{"compound": "Ba3PtGa2 intermetallic", "space_group": "C2/c", "method": "r2SCAN meta-GGA", "distance to the convex hull [meV per atom]": 29, "cohesion energy [eV per atom]": 3.54, "density of states at the Fermi level [per eV per atom]": 0.44, "Sommerfeld parameter γ from the bare DOS at E_F [mJ/(mol K²)]": 6.24, "density [g/cm3]": 6.21, "ΔE_f with SOC [eV per atom]": -0.614}
{"compound": "calcium cobalt gallium boride (CaCo2Ga2B)", "space_group": "P4/mmm", "method": "r2SCAN meta-GGA", "distance to the convex hull [meV per atom]": 57, "cohesion energy [eV per atom]": 4.24, "density of states at the Fermi level [per eV per atom]": 0.31, "Sommerfeld parameter γ from the bare DOS at E_F [mJ/(mol K²)]": 4.38, "density [g/cm3]": 6.03}
{"compound": "NbV3W intermetallic", "space_group": "C2/m", "method": "r2SCAN meta-GGA", "distance to the convex hull [meV per atom]": 87, "cohesion energy [eV per atom]": 5.68, "density of states at the Fermi level [per eV per atom]": 1.20, "Sommerfeld parameter γ from the bare DOS at E_F [mJ/(mol K²)]": 14.15, "density [g/cm3]": 9.63, "ΔE_f with SOC [eV per atom]": 0.007}
{"compound": "yttrium gold aluminum silicide (YAuAl4Si2)", "space_group": "R-3m", "method": "r2SCAN meta-GGA", "distance to the convex hull [meV per atom]": 0.0, "cohesion energy [eV per atom]": 4.36, "density of states at the Fermi level [per eV per atom]": 0.20, "Sommerfeld parameter γ from the bare DOS at E_F [mJ/(mol K²)]": 3.68, "density [g/cm3]": 4.82, "ΔE_f with SOC [eV per atom]": -0.471}